| Formula | Symmetry | Functional | Result |
|---|---|---|---|
| RuNbGe | P6̄2m, no. 189 | r2SCAN | principal EFG component Vzz at the Nb site -3.60 ×10²¹ V/m²; EFG asymmetry (Nb) 0.08; magnitude of e²qQ/h at the Nb site 27.9 MHz; maximum niobium nuclear quadrupole resonance (NQR) frequency 4.64 MHz; principal EFG component Vzz at the Ru site -2.04 ×10²¹ V/m²; EFG asymmetry (Ru) 0.32 |
| GaMnTlSe₃ | P2₁/m, no. 11 | r2SCAN+rVV10 | principal EFG component Vzz at the Tl site 13.6 ×10²¹ V/m²; EFG asymmetry (Tl) 0.55; principal EFG component Vzz at the Mn site 1.09 ×10²¹ V/m²; EFG asymmetry (Mn) 0.45; magnitude of e²qQ/h at the Mn site 8.70 MHz; maximum manganese nuclear quadrupole resonance (NQR) frequency 2.52 MHz |
| Al₄PdCa | Cmcm, no. 63 | r2SCAN | principal EFG component Vzz at the Ca site 2.21 ×10²¹ V/m²; EFG asymmetry (Ca) 0.01; magnitude of e²qQ/h at the Ca site 2.18 MHz; maximum calcium nuclear quadrupole resonance (NQR) frequency 0.466 MHz; principal EFG component Vzz at the Pd site 2.58 ×10²¹ V/m²; EFG asymmetry (Pd) 0.42 |
| SrRuO3 | Cmmm | r2SCAN | principal EFG component Vzz at the Sr site 3.27 ×10²¹ V/m²; EFG asymmetry (Sr) 0.84; magnitude of e²qQ/h at the Sr site 24.2 MHz; maximum strontium nuclear quadrupole resonance (NQR) frequency 3.79 MHz; principal EFG component Vzz at the Ru site -19.0 ×10²¹ V/m²; EFG asymmetry (Ru) 0.02 |
| RhMn₂Ti₃ | P4/mmm, no. 123 | r2SCAN | principal EFG component Vzz at the Mn site 1.72 ×10²¹ V/m²; EFG asymmetry (Mn) 0.00; magnitude of e²qQ/h at the Mn site 13.7 MHz; maximum manganese nuclear quadrupole resonance (NQR) frequency 4.12 MHz; principal EFG component Vzz at the Rh site -2.62 ×10²¹ V/m²; EFG asymmetry (Rh) 0.00 |
| HfNa₂Si₄O₁₁ | C2/c, no. 15 | r2SCAN | principal EFG component Vzz at the Hf site 16.9 ×10²¹ V/m²; EFG asymmetry (Hf) 0.39; magnitude of e²qQ/h at the Hf site 1381 MHz; maximum hafnium nuclear quadrupole resonance (NQR) frequency 291 MHz |
| Bi₂LuO₄Br | P4/mmm, no. 123 | r2SCAN | principal EFG component Vzz at the Br site 5.22 ×10²¹ V/m²; EFG asymmetry (Br) 0.00; magnitude of e²qQ/h at the Br site 39.0 MHz; maximum bromine nuclear quadrupole resonance (NQR) frequency 19.5 MHz |
| Y2Au6Si3 | P-62m | r2SCAN | principal EFG component Vzz at the Y site 4.00 ×10²¹ V/m²; EFG asymmetry (Y) 0.00; principal EFG component Vzz at the Si site 1.42 ×10²¹ V/m²; EFG asymmetry (Si) 0.04 |
| NaTlSrCl6 | P-31c | r2SCAN+rVV10 | principal EFG component Vzz at the Sr site 2.79 ×10²¹ V/m²; EFG asymmetry (Sr) 0.00; magnitude of e²qQ/h at the Sr site 20.6 MHz; maximum strontium nuclear quadrupole resonance (NQR) frequency 3.43 MHz; principal EFG component Vzz at the Cl site 13.0 ×10²¹ V/m²; EFG asymmetry (Cl) 0.43 |
| Sn₃AuPt₄Sr₂ | P4̄m2, no. 115 | r2SCAN | principal EFG component Vzz at the Sr site 1.31 ×10²¹ V/m²; EFG asymmetry (Sr) 0.24; magnitude of e²qQ/h at the Sr site 9.66 MHz; maximum strontium nuclear quadrupole resonance (NQR) frequency 1.60 MHz |
| CrYC₂ | P6₃/mmc, no. 194 | r2SCAN | principal EFG component Vzz at the C site -0.22 ×10²¹ V/m²; EFG asymmetry (C) 0.36 |
| Ti₆Bi₇SrO₂₄ | P1, no. 1 | r2SCAN | principal EFG component Vzz at the Sr site -2.51 ×10²¹ V/m²; EFG asymmetry (Sr) 0.67; magnitude of e²qQ/h at the Sr site 18.5 MHz; maximum strontium nuclear quadrupole resonance (NQR) frequency 2.97 MHz |
| AlCr₈Ta₂Hf | P3m1, no. 156 | r2SCAN | principal EFG component Vzz at the Hf site 8.75 ×10²¹ V/m²; EFG asymmetry (Hf) 0.00; magnitude of e²qQ/h at the Hf site 713 MHz; maximum hafnium nuclear quadrupole resonance (NQR) frequency 153 MHz; principal EFG component Vzz at the Al site -0.11 ×10²¹ V/m²; EFG asymmetry (Al) 0.00 |
| paracelsian (barium aluminosilicate) | - | r2SCAN | principal EFG component Vzz at the Ba site 8.72 ×10²¹ V/m²; EFG asymmetry (Ba) 0.33; magnitude of e²qQ/h at the Ba site 49.8 MHz; maximum barium nuclear quadrupole resonance (NQR) frequency 25.3 MHz |
| BeLiBO₃ | P1̄, no. 2 | r2SCAN | principal EFG component Vzz at the Li site -0.09 ×10²¹ V/m²; EFG asymmetry (Li) 0.43; magnitude of e²qQ/h at the Li site 0.087 MHz; maximum lithium nuclear quadrupole resonance (NQR) frequency 0.045 MHz; principal EFG component Vzz at the Be site 0.34 ×10²¹ V/m²; EFG asymmetry (Be) 0.84 |
| Ga₂AgS₄ | P4̄2m, no. 111 | r2SCAN | principal EFG component Vzz at the Ag site -4.42 ×10²¹ V/m²; EFG asymmetry (Ag) 0.00; principal EFG component Vzz at the Ga site 1.25 ×10²¹ V/m²; EFG asymmetry (Ga) 0.21; magnitude of e²qQ/h at the Ga site 5.17 MHz; maximum gallium nuclear quadrupole resonance (NQR) frequency 2.60 MHz |
| Ga₃Zn₅Ba₂ | P4̄m2, no. 115 | r2SCAN | principal EFG component Vzz at the Ba site 2.86 ×10²¹ V/m²; EFG asymmetry (Ba) 0.65; magnitude of e²qQ/h at the Ba site 16.3 MHz; maximum barium nuclear quadrupole resonance (NQR) frequency 8.70 MHz |
| WNaKO₂F₄ | P4/nmm, no. 129 | r2SCAN | principal EFG component Vzz at the K site 1.23 ×10²¹ V/m²; EFG asymmetry (K) 0.00; magnitude of e²qQ/h at the K site 1.80 MHz; maximum potassium nuclear quadrupole resonance (NQR) frequency 0.900 MHz; principal EFG component Vzz at the Na site -1.47 ×10²¹ V/m²; EFG asymmetry (Na) 0.00 |
| Zn₅Au₄Ca₂ | Fmmm, no. 69 | r2SCAN | principal EFG component Vzz at the Ca site 4.28 ×10²¹ V/m²; EFG asymmetry (Ca) 0.11; magnitude of e²qQ/h at the Ca site 4.22 MHz; maximum calcium nuclear quadrupole resonance (NQR) frequency 0.903 MHz |
| Sn₂MnLa₆S₁₄ | P3, no. 143 | r2SCAN | principal EFG component Vzz at the Mn site -0.062 ×10²¹ V/m²; EFG asymmetry (Mn) 0.00; magnitude of e²qQ/h at the Mn site 0.496 MHz; maximum manganese nuclear quadrupole resonance (NQR) frequency 0.149 MHz |
| La6Au2NS | P21/c | r2SCAN+rVV10 | principal EFG component Vzz at the N site 1.16 ×10²¹ V/m²; EFG asymmetry (N) 0.17; magnitude of e²qQ/h at the N site 0.571 MHz; maximum nitrogen nuclear quadrupole resonance (NQR) frequency 0.453 MHz; principal EFG component Vzz at the S site -0.64 ×10²¹ V/m²; EFG asymmetry (S) 0.76 |
| Sn₆CaSr | R3̄m, no. 166 | r2SCAN | principal EFG component Vzz at the Sr site 2.24 ×10²¹ V/m²; EFG asymmetry (Sr) 0.00; magnitude of e²qQ/h at the Sr site 16.5 MHz; maximum strontium nuclear quadrupole resonance (NQR) frequency 2.75 MHz; principal EFG component Vzz at the Ca site -0.23 ×10²¹ V/m²; EFG asymmetry (Ca) 0.00 |
| Al₂Ga₈NiLa₃ | Pmmm, no. 47 | r2SCAN | principal EFG component Vzz at the Ni site -1.87 ×10²¹ V/m²; EFG asymmetry (Ni) 0.73; magnitude of e²qQ/h at the Ni site 7.32 MHz; maximum nickel nuclear quadrupole resonance (NQR) frequency 3.97 MHz; principal EFG component Vzz at the Al site 3.08 ×10²¹ V/m²; EFG asymmetry (Al) 0.39 |
| LaAg2Zn2 | I4/mmm | r2SCAN | principal EFG component Vzz at the Zn site -1.09 ×10²¹ V/m²; EFG asymmetry (Zn) 0.00; magnitude of e²qQ/h at the Zn site 3.22 MHz; maximum zinc nuclear quadrupole resonance (NQR) frequency 0.966 MHz |